Calculated properties

Cd4SSeTe2 in P3m1
functional: DFT-PBEsol
energy of formation: -0.5 eV/atom